Computed values

- WSeTe (P6$_3$mc, No. 186): rev-vdW-DF2 cell volume V (Z = 2) 137.2 Å³